Computed values

the tetragonal CuAlSe2(110)/cubic AlAs(110) interface was studied in r2SCAN+rVV10 with HSE06 band edges, where its barrier height for holes going from CuAlSe2 to AlAs equals -0.22 eV.
Ibam SiSe2(010) on Fd-3m Si(100), fit 2 was studied in r2SCAN+rVV10 with HSE06 band edges, where its barrier height for holes going from SiSe2 to Si equals -1.51 eV and its barrier height for electrons going from Si to SiSe2 equals 0.0304 eV.
Within r2SCAN+rVV10 with HSE06 band edges, the tetragonal MgF2(110)/cubic InP(110) interface is found to have a barrier height for holes going from MgF2 to InP of -6.01 eV and a barrier height for electrons going from InP to MgF2 of 2.24 eV.
the orthorhombic Ag2BaSnSe4(010)/cubic InAs(111)A interface was studied in r2SCAN+rVV10 with HSE06 band edges, where its barrier height for holes going from Ag2BaSnSe4 to InAs equals 0.73 eV and its barrier height for electrons going from InAs to Ag2BaSnSe4 equals 1.31 eV.
Within r2SCAN+rVV10 with HSE06 band edges, the trigonal BaSb2O6(11-20)/half-Heusler LiAlSi(100) interface is found to have a barrier height for holes going from BaSb2O6 to LiAlSi of -4.04 eV and a barrier height for electrons going from LiAlSi to BaSb2O6 of 0.36 eV.
Within r2SCAN+rVV10 with HSE06 band edges, I-42d CaGeN2(110) on Fd-3m C(110) is found to have a barrier height for holes going from CaGeN2 to C of 0.340 eV and a barrier height for electrons going from C to CaGeN2 of -0.956 eV.
Within r2SCAN+rVV10 with HSE06 band edges, the cubic KCl(100)/cubic CsPbF3(100) interface is found to have a barrier height for holes going from KCl to CsPbF3 of -2.40 eV and a barrier height for electrons going from CsPbF3 to KCl of 1.43 eV.
the orthorhombic CaNb2O4(010)/rhombohedral Al4C3(0001) interface was studied in r2SCAN+rVV10 with HSE06 band edges, where its barrier height for holes going from CaNb2O4 to Al4C3 equals 2.21 eV and its barrier height for electrons going from Al4C3 to CaNb2O4 equals 2.16 eV.